Calculated properties

Task: estimate the SevenNet-0 (machine-learned potential) result for tetragonal MnNi₆In in P4/mmm.
Answer: unit cell volume (8 atoms) 95.83 Å³

Task: estimate the PBEsol result for monoclinic Ca₃MgGe₆ in Pm.
Answer: unit cell volume 261.2 Å³ and number of formula units Z 1

Q: What does vdW-DF-cx give for orthorhombic YSn₂ in Cmcm?
A: The unit cell volume is 305.4 Å³ and the number of formula units Z is 4.

Task: estimate the r²SCAN+D3(BJ) result for CuCdVO4 in Cmcm.
Answer: unit cell volume (Z = 4) 344.8 Å³ and volume per atom 12.31 Å³

Task: estimate the HSE06 result for rhombohedral LiCuSn₂Te₂Se in R3m.
Answer: unit cell volume (hexagonal axes) 544.1 Å³ and number of atoms in the cell 21

Q: What does r²SCAN+D3(BJ) give for orthorhombic silver selenate in Fddd?
A: The unit cell volume is 810.2 Å³, the number of formula units Z is 8 and the volume per atom is 14.47 Å³.

Q: What does r2SCAN give for orthorhombic CaInBr₃ in Cmcm?
A: The unit cell volume (20 atoms) is 655.4 Å³ and the volume per atom is 32.77 Å³.

Q: What does HSE06 give for monoclinic Mg₂ZnHgTe₄ in Pm?
A: The unit cell volume (8 atoms) is 262.8 Å³ and the volume per atom is 32.85 Å³.